[LDA] K₂Au₂SnS₄ [P-1]: unit-cell volume = 446.0 Å³, number of formula units Z = 2, volume per atom = 24.78 Å³